With r²SCAN+U, we obtain for cubic Ba₂FeInO₆ (No. 225) a distance to the convex hull of 45 meV per atom, a density of states at the Fermi energy of 0.23 per eV per atom, a bare electronic specific heat coefficient γ of 5.5 mJ/(mol K²) and a calculated density of 6.73 g cm⁻³.
Calculations on rhombohedral NiCu₂P (No. 160) with r2SCAN yield a distance to the convex hull of 106 meV per atom, a crystal binding energy relative to isolated atoms of 4.10 eV/atom, a density of states at the Fermi energy of 0.42 per eV per atom, a bare electronic specific heat coefficient γ of 3.96 mJ/(mol K²) and a calculated density of 7.47 g cm⁻³.
Calculations on tetragonal Y₂TiIr₃Ge₄ (No. 115) with r2SCAN yield a distance to the convex hull of 88 meV per atom, a crystal binding energy relative to isolated atoms of 5.79 eV/atom, a density of states at the Fermi energy of 0.58 per eV per atom, a bare electronic specific heat coefficient γ of 13.7 mJ/(mol K²), a calculated density of 10.03 g cm⁻³ and a formation energy with SOC of -0.800 eV/atom.
With r2SCAN, we obtain for tetragonal LaNiIrSnP (No. 129) a distance to the convex hull of 39 meV per atom, a crystal binding energy relative to isolated atoms of 5.35 eV/atom, a density of states at the Fermi energy of 0.37 per eV per atom, a bare electronic specific heat coefficient γ of 4.40 mJ/(mol K²), a calculated density of 9.98 g cm⁻³ and a formation energy with SOC of -0.870 eV/atom.
With r2SCAN, we obtain for V2Rh3Pd (Cmmm) a distance to the convex hull of 36 meV per atom, a crystal binding energy relative to isolated atoms of 5.33 eV/atom, a density of states at the Fermi energy of 0.68 per eV per atom, a bare electronic specific heat coefficient γ of 9.60 mJ/(mol K²) and a calculated density of 10.45 g cm⁻³.
With r2SCAN, we obtain for tetragonal La₂YMgFe (No. 123) a distance to the convex hull of 195 meV per atom, a crystal binding energy relative to isolated atoms of 3.54 eV/atom, a density of states at the Fermi energy of 1.10 per eV per atom, a bare electronic specific heat coefficient γ of 13.00 mJ/(mol K²) and a calculated density of 5.01 g cm⁻³.
Calculations on trigonal FePt₂O₆ (No. 162) with r2SCAN yield a distance to the convex hull of 101 meV per atom, a crystal binding energy relative to isolated atoms of 4.46 eV/atom, a density of states at the Fermi energy of 0.43 per eV per atom, a bare electronic specific heat coefficient γ of 9.09 mJ/(mol K²), a calculated density of 9.38 g cm⁻³ and a formation energy with SOC of -0.816 eV/atom.
With r2SCAN, we obtain for monoclinic Mg₂RhSi₂ (No. 12) a distance to the convex hull of 11 meV per atom, a crystal binding energy relative to isolated atoms of 4.14 eV/atom, a density of states at the Fermi energy of 0.26 per eV per atom, a bare electronic specific heat coefficient γ of 3.10 mJ/(mol K²) and a calculated density of 4.14 g cm⁻³.
Calculations on monoclinic Y₆ZnSe₅ (No. 12) with r2SCAN yield a distance to the convex hull of 0.0 meV per atom, a crystal binding energy relative to isolated atoms of 5.02 eV/atom, a density of states at the Fermi energy of 0.32 per eV per atom, a bare electronic specific heat coefficient γ of 9.1 mJ/(mol K²) and a calculated density of 5.66 g cm⁻³.
Calculations on orthorhombic YUPo₄ (No. 44) with r²SCAN+rVV10 yield a distance to the convex hull of 13 meV per atom, a crystal binding energy relative to isolated atoms of 4.28 eV/atom, a density of states at the Fermi energy of 0.52 per eV per atom, a bare electronic specific heat coefficient γ of 7.38 mJ/(mol K²), a calculated density of 9.63 g cm⁻³ and a formation energy with SOC of -0.822 eV/atom.
Calculations on tetragonal Ca₂Zn₄InGa₃ (No. 115) with r2SCAN yield a distance to the convex hull of 31 meV per atom, a crystal binding energy relative to isolated atoms of 2.47 eV/atom, a density of states at the Fermi energy of 0.33 per eV per atom, a bare electronic specific heat coefficient γ of 7.7 mJ/(mol K²) and a calculated density of 5.62 g cm⁻³.
Calculations on monoclinic ScPt₂Si₃ (No. 12) with r2SCAN yield a distance to the convex hull of 83 meV per atom, a crystal binding energy relative to isolated atoms of 5.69 eV/atom, a density of states at the Fermi energy of 0.23 per eV per atom, a bare electronic specific heat coefficient γ of 3.18 mJ/(mol K²), a calculated density of 9.02 g cm⁻³ and a formation energy with SOC of -0.789 eV/atom.
Calculations on BaCu4Zn9 (I4/mcm) with r2SCAN yield a distance to the convex hull of 0.0 meV per atom, a crystal binding energy relative to isolated atoms of 2.39 eV/atom, a density of states at the Fermi energy of 0.42 per eV per atom, a bare electronic specific heat coefficient γ of 13.9 mJ/(mol K²) and a calculated density of 7.52 g cm⁻³.
Calculations on Ca8Pd2In (C2/m) with r2SCAN yield a distance to the convex hull of 64 meV per atom, a crystal binding energy relative to isolated atoms of 2.86 eV/atom, a density of states at the Fermi energy of 0.59 per eV per atom, a bare electronic specific heat coefficient γ of 15.4 mJ/(mol K²) and a calculated density of 3.10 g cm⁻³.
With r2SCAN, we obtain for B2 YIn (No. 221) a distance to the convex hull of 17 meV per atom, a crystal binding energy relative to isolated atoms of 3.86 eV/atom, a density of states at the Fermi energy of 0.46 per eV per atom, a bare electronic specific heat coefficient γ of 2.18 mJ/(mol K²) and a calculated density of 6.39 g cm⁻³.
With r2SCAN, we obtain for hexagonal Sc₆FeIn₂ (No. 189) a distance to the convex hull of 60 meV per atom, a crystal binding energy relative to isolated atoms of 4.04 eV/atom, a density of states at the Fermi energy of 0.60 per eV per atom, a bare electronic specific heat coefficient γ of 12.78 mJ/(mol K²) and a calculated density of 4.56 g cm⁻³.